First-principles data

| crystal | space group | case | method | remark | result |
|---|---|---|---|---|---|
| V2O5 | C2/m | Si on V's site | r2SCAN+rVV10 with HSE06 band edges | - | (-/0) defect level above the top of the valence band 1.80 eV; (-/0) defect level below the bottom of the conduction band 1.33 eV |
| Co₄AgZn₅ intermetallic | P4/mmm, No. 123 | - | DFT (PBEsol) | - | K_0 159 GPa |
| HgPb₃SSe₃ | Cm, No. 8 | - | MACE-MPA-0 (machine-learned potential) | - | atomic volume 30.7 Å3/atom |
| Zn₂P₄O₁₂·8H₂O | P1̄, No. 2 | - | HSE06 hybrid DFT | - | calculated E_gap 6.97 eV |
| erbium molybdenum carbide ErMoC₂ | Pnma, No. 62 | - | r2SCAN meta-GGA | - | imaginary part of the dielectric constant due to interband transitions at 3 eV 14; imaginary part of the dielectric constant due to interband transitions at 5 eV 9.2 |
| iron oxide Fe₄O₅ | I4/m, No. 87 | - | DFT (PBEsol) | - | heat of formation -1.05 eV/atom |
| scandium indium selenide ScInSe₂ | R3̄m, No. 166 | - | SevenNet-0 (machine-learned potential) | - | heat of formation -1.20 eV/atom |
| Pb(111) deposited on C49-structured TiSi₂(010) | - | - | r2SCAN+rVV10 | - | work of separation 1.14 J m⁻²; W_adh (upper limit 2 × metal surface energy) 0.93 J m⁻²; Young contact angle θ_Y 0 degrees; interface spacing 2.33 Å |
| Na₃TeH | P6₃/mmc, No. 194 | As_Te, substituted fraction x = 1/6 | HSE06 hybrid DFT | doubtful: it includes the strain energy of another functional's geometry | substitution energy 2.79 eV |
| K2AgFeF6 | Fm-3m | - | r2SCAN+U | - | splitting between the top valence band and the next same-spin band 0.24 eV |
| Ti₄CoNi intermetallic | P4/mmm, No. 123 | - | r2SCAN meta-GGA | - | K_0 146 GPa |
| cobalt tin germanide Co₂SnGe₂ | P3̄m1, No. 164 | - | TM | doubtful: the cell isn't fully relaxed | density of electronic states g(E) within roughly 0.2 eV on either side of the Fermi level 0.532 states/eV per atom |